Calculated properties

crystal, space group, case, theory, remark, result
Nb2AuB2, Cmmm, -, PET-OMAD-S (machine-learned potential), without LO-TO splitting, ω_max(Γ) 916 1/cm
MoRu3, Pmmn, -, DFT (PBEsol), -, bulk resistivity at room temperature 20 uOhm cm
monoclinic FrClF₄, #15, -, r2SCAN meta-GGA, -, vibrational free energy at 50 K 38 meV atom⁻¹; vibrational free energy at 100 K 31 meV atom⁻¹; vibrational free energy at 200 K 7 meV atom⁻¹; vibrational free energy at 298 K -27 meV atom⁻¹; vibrational free energy at 600 K -171 meV atom⁻¹; vibrational free energy at 1000 K -420 meV atom⁻¹
Mn2GeO4, Pnma, -, r2SCAN+U, -, mean Bader charge on manganese atoms 1.55 e; mean Bader charge on germanium atoms 2.39 e; mean Bader charge on oxygen atoms -1.37 e
monoclinic GaAl₂Te₃, #12, "cadmium incorporated on the aluminum sublattice (next to 1 Al and 3 Te), 1 in every 12 substituted", HSE06+D3(BJ), -, calculated widest band gap in the vicinity of the Fermi level 1.072 eV; calculated energy of the lowest unoccupied state relative to the highest occupied state 0.207 eV; maximum local spin moment 0.190 Bohr magnetons
tetragonal Rb₂CaH₄, #139, -, r2SCAN meta-GGA, -, fixed-lattice el-ph contribution to dE_g/dT at 300 K -0.62 meV/K; band gap ZPR at fixed lattice parameters -690 meV; electron-phonon renormalization of the band gap at 300 K (fixed lattice) -794 meV
rhombohedral ScI₃, #148, holes, r2SCAN + spin-orbit coupling, -, maximum PF/τ at 300 K 8.1 ×10¹⁰ W/(m K² s); maximum PF/τ at 600 K 20 ×10¹⁰ W/(m K² s); maximum PF/τ at 900 K 28 ×10¹⁰ W/(m K² s)
Li2CuF6, Pnnm, -, HSE06 hybrid DFT, -, max abs(m) in Cu atomic spheres 0.58 Bohr magnetons; max abs(m) in F atomic spheres 0.13 Bohr magnetons
tetragonal VFe₄Ni₁₅, #123, -, r2SCAN meta-GGA, -, E_f -0.1 eV per atom
Fm-3m TaN(100) on Fm-3m BaS(100), -, -, r2SCAN+rVV10, this method failed a lab check: work of separation, W_sep 0.872 J/m²
MgGa, C2/m, -, r2SCAN meta-GGA, -, width of the hyperbolic frequency range 0.00 eV; average imaginary part of the interband relative permittivity (800–2500 nm) 65
KMn(CN)3, P21/c, -, r2SCAN meta-GGA, -, Curie temperature (Tc) 127 K; mean-field ordering temperature 185 K; energy span of the magnon dispersion 117 meV; magnon stiffness 212 meV Å²; exchange constant A 1.4 pJ/m